film of PdGe on Ge(110); r²SCAN with HSE06 band edges; n-type Schottky barrier height 0.60 eV; p-type Schottky barrier height 0.05 eV
InGaZnO<sub>4</sub>(11-20) covered by cubic TaN(100); r²SCAN+rVV10 with HSE06 band edges (remark: this method failed a lab check: a barrier's change between two metals on one substrate); n-type Schottky barrier height -0.281 eV; p-type Schottky barrier height 3.27 eV
Cu<sub>3</sub>VS<sub>4</sub>(100) covered by HfSiS(001); r²SCAN+rVV10 with HSE06 band edges (remark: this method failed a lab check: a barrier's change between two metals on one substrate); n-type Schottky barrier height 1.39 eV; p-type Schottky barrier height 0.61 eV
Ta(100)–1L-MoSi<sub>2</sub>N<sub>4</sub> interface; r²SCAN+rVV10 with HSE06 band edges (remark: the sheet didn't stay whole; this method failed a lab check: a barrier's change between two contacts, against spectra); n-type Schottky barrier height -0.024 eV; p-type Schottky barrier height 2.401 eV
In on Ga2AsP(001); r²SCAN with HSE06 band edges (remark: this method failed a lab check: a barrier's change between two contacts on one III–V crystal; this method failed a lab check: a barrier's change between two nitrides or other such compounds on Si or Ge); n-type Schottky barrier height 1.33 eV; p-type Schottky barrier height 0.47 eV
interface between Ir(111) and YF<sub>3</sub>(010) (β-YF3 type); r²SCAN+rVV10 with HSE06 band edges; n-type Schottky barrier height 4.83 eV
TiPdGe on GaN(000-1); r²SCAN with HSE06 band edges (remark: this method failed its lab check); n-type Schottky barrier height 1.39 eV; p-type Schottky barrier height 1.76 eV
Ta<sub>2</sub>Se–1L-PtS<sub>2</sub> interface; r²SCAN+rVV10 with HSE06 band edges (remark: this method failed a lab check: a barrier's change between two contacts, against spectra); n-type Schottky barrier height 0.449 eV; p-type Schottky barrier height 2.20 eV
film of ErSi on Si(111), with segregated Se; r²SCAN with HSE06 band edges (remark: this method failed its lab check; 4f levels left out); n-type Schottky barrier height 0.61 eV; p-type Schottky barrier height 0.51 eV
Mg<sub>3</sub>P<sub>2</sub>O<sub>8</sub>(011) covered by LiPd(0001); r²SCAN+rVV10 with HSE06 band edges (remark: this method failed a lab check: a barrier's change between two metals on one substrate); n-type Schottky barrier height 1.62 eV; p-type Schottky barrier height 5.63 eV
VNi3 on Si(110); r²SCAN with HSE06 band edges (remark: this method failed its lab check); n-type Schottky barrier height 0.60 eV; p-type Schottky barrier height 0.52 eV
LiH(100) covered by YZn(100); r²SCAN+rVV10 with HSE06 band edges (remark: this method failed a lab check: a barrier's change between two metals on one substrate); n-type Schottky barrier height 1.61 eV; p-type Schottky barrier height 2.36 eV
Ti<sub>3</sub>C<sub>2</sub>Cl<sub>2</sub>–1L-PtS<sub>2</sub> interface; r²SCAN+rVV10 with HSE06 band edges (remark: this method failed a lab check: a barrier's change between two contacts, against spectra); n-type Schottky barrier height 0.441 eV; p-type Schottky barrier height 2.209 eV
Cd(0001)–1L-TiS<sub>3</sub> interface; r²SCAN+rVV10 with HSE06 band edges (remark: this method failed a lab check: a barrier's change between two contacts, against spectra); n-type Schottky barrier height 0.172 eV; p-type Schottky barrier height 0.944 eV
film of Rh on GaSb(110); r²SCAN with HSE06 band edges (remark: this method failed a lab check: a barrier's change between two contacts on one III–V crystal; this method failed a lab check: a barrier's change between two nitrides or other such compounds on Si or Ge); n-type Schottky barrier height 0.436 eV; p-type Schottky barrier height 0.101 eV
Mg<sub>3</sub>Sb<sub>2</sub>(10-11) covered by AlB2-type YSi<sub>2</sub>(11-20); r²SCAN+rVV10 with HSE06 band edges (remark: this method failed a lab check: a barrier's change between two metals on one substrate); n-type Schottky barrier height 0.37 eV; p-type Schottky barrier height 0.14 eV